Within r²SCAN, B2 MnNi [No. 221] is found to have a DOS at the Fermi level of 0.51 per eV per atom.
Zr3NbAl2C2 [No. 156] was studied in r²SCAN, where its DOS at the Fermi level equals 0.37 per eV per atom.
CaIrGaAl [No. 36] was studied in r²SCAN, where its DOS at the Fermi level equals 0.46 per eV per atom.
Within r2SCAN+rVV10, BaAuI6 [No. 2] is found to have a DOS at the Fermi level of 0.14 per eV per atom.